Calculated properties

When electrons in C3H5LiO2 (P21/c) is calculated with HSE06 with spin–orbit coupling, the maximum PF/τ at room temperature is 5.6 ×10¹⁰ W/(m K² s), the maximum PF/τ at 600 K is 9.2 ×10¹⁰ W/(m K² s) and the maximum PF/τ at 900 K is 12 ×10¹⁰ W/(m K² s).